First-principles data

HSE06 + SOC gives electron carriers in Ba4As2S (I-42d) a thermoelectric power (TEP) at 600 K with doping of 1e+18 per cubic centimetre of -582 uV/K, a thermoelectric power (TEP) at 600 K with doping of 1e+19 per cubic centimetre of -385 uV/K, a thermoelectric power (TEP) at 600 K with doping of 1e+20 per cubic centimetre of -201 uV/K and a thermoelectric power (TEP) at 600 K with doping of 1e+21 per cubic centimetre of -64 uV/K.